First-principles data

| Compound | Space group | Functional | Remark | Result |
|---|---|---|---|---|
| ScNbO4 | P21/c | vdW-DF3-opt1 | - | unit cell volume 141.6 Å³; number of formula units Z 2 |
| BaAg2ZrSe4 | P2 | r2SCAN | - | unit cell volume (8 atoms) 251.7 Å³; volume per atom 31.46 Å³ |
| Cs₅Ba₄Nb₄O₁₆ | Cmmm | r2SCAN+rVV10 | - | unit cell volume (Z = 2) 1135 Å³ |
| L12 PdAu₃ | - | revTPSS | - | unit cell volume (4 atoms) 65.24 Å³ |
| Rb₂NaTaSe₄ | Fddd | r2SCAN+rVV10 | - | unit cell volume 2213 Å³; number of formula units Z 8 |
| Ge₃Si₅ | Cm | LDA | - | unit cell volume 329.7 Å³; number of formula units Z 2 |
| Ca₂LaNi₈Pt | R3̄m | r2SCAN | - | unit cell volume (hexagonal axes, Z = 3) 538.2 Å³ |
| BaAg₆Si₂ | P4/mmm | r2SCAN | - | unit cell volume (9 atoms) 178.5 Å³ |
| Sc6Ru5 | Immm | PBEsol | - | unit cell volume 378.5 Å³; number of formula units Z 2 |
| Sc₈VSi₇O₂₈ | Cm | r2SCAN0 | - | unit cell volume 1011 Å³; number of formula units Z 2 |
| IrOCl₃ | P4₂/mnm | r2SCAN+rVV10 | - | unit cell volume 402.4 Å³; number of atoms in the cell 20 |
| Mg2RhCu3 | R-3m | r2SCAN | - | unit cell volume (hexagonal axes, Z = 3) 259.9 Å³; volume per atom 14.44 Å³ |
| Cr2GaN | R3m | r2SCAN | - | unit cell volume (hexagonal axes, Z = 3) 140.2 Å³ |
| SrPbAlNbO₆ | P4₂/mmc | r2SCAN | - | unit cell volume (Z = 2) 239.0 Å³ |
| In4HfSn2O12 | P1 | PBEsol | - | unit cell volume (19 atoms) 231.6 Å³; volume per atom 12.19 Å³ |
| In4N2AsSb | Pmm2 | r2SCAN | - | unit cell volume 180.5 Å³; number of atoms in the cell 8 |
| Sc₃Zr₂Ga₃ | P6₃/mcm | r2SCAN | - | unit cell volume (16 atoms) 335.2 Å³ |
| MoGaAl | I4₁/amd | HSE06 | - | unit cell volume 357.4 Å³; number of atoms in the cell 24 |
| hexagonal close-packed Ta | - | EAM (force field) | doubtful: it relaxed to a cell whose proportions differ from the given one's by over 8% | unit cell volume (2 atoms) 35.49 Å³ |
| hcp Ag | P6₃/mmc | GFN1-xTB (tight binding) | - | unit cell volume (2 atoms) 37.86 Å³; volume per atom 18.93 Å³ |
| Mn₄FePtPd₄ | P4mm | HSE06 | not the ground state | unit cell volume 152.8 Å³; number of atoms in the cell 10 |
| SiC₃N₄ | Pm | PBEsol | - | unit cell volume (Z = 1) 59.38 Å³ |
| K₂ZnSn₂Se₆ | P4/ncc | HSE06+D3 | - | unit cell volume 1238 Å³; number of atoms in the cell 44 |
| Ca4PdCuZn2 | P-6m2 | r2SCAN+D3(BJ) | - | unit cell volume 220.5 Å³; number of atoms in the cell 8 |